Calculated properties

At the PBE+D3(BJ) level, red mercuric iodide (biaxially strained by +2.4% in the (001) plane, cell otherwise fixed) shows a lowest optical phonon at the zone centre (negative if imaginary) of 17.17 cm⁻¹.